Simulation summary

Formula & Symmetry & Theory & Result \\
\hline
hexagonal PtB & P6$_{3}$/mmc & DFT (r2SCAN) & unit cell volume 44.00 Å³; number of atoms in the cell 4 \\
MgHgZnTe3 & Cm & DFT-PBEsol & volume of the conventional unit cell 1528 Å³; number of formula units Z 8 \\
monoclinic Nb$_{2}$O$_{2}$F$_{3}$ & C2/c & DFT (r2SCAN) & conventional cell volume (28 atoms) 361.5 Å³ \\
monoclinic Ge$_{3}$Si$_{3}$N$_{8}$ & Cc & DFT (r2SCAN) & volume of the conventional unit cell 638.6 Å³; number of formula units Z 4 \\
rhombohedral Li$_{4}$CaCdSi$_{2}$ & R$\bar{3}$m & DFT-PBEsol & unit cell volume (hexagonal axes, Z = 3) 399.1 Å³ \\
palmierite-type Ba$_{3}$Nb$_{2}$O$_{8}$ & R$\bar{3}$m & DFT (r2SCAN) & unit cell volume (hexagonal axes, 39 atoms) 678.9 Å³; volume per atom 17.41 Å³ \\
delafossite CuAlO2 & R-3m & r2SCANh & volume of the unit cell (hexagonal axes) 118.1 Å³; number of formula units Z 3 \\
NdH2F & Fm-3m, no. 225 & DFT (r2SCAN) & volume of the unit cell 167.2 Å³; number of formula units Z 4 \\
cubic Cu$_{3}$AsSe$_{4}$ & P$\bar{4}$3m & HSEsol & volume of the conventional unit cell 166.2 Å³; number of formula units Z 1 \\
trigonal ordered HgS$_{0.5}$Se$_{0.5}$ & P3m1 & DFT (LDA) & unit cell volume (4 atoms) 106.3 Å³ \\
MgLaAg2Cu2 & P-3m1 & DFT-PBEsol & unit cell volume 115.2 Å³; number of atoms in the cell 6 \\
CsBe4(BO3)3 & Pnma & DFT (r2SCAN) & cell volume V 724.2 Å³; number of formula units Z 4; volume per atom 10.65 Å³ \\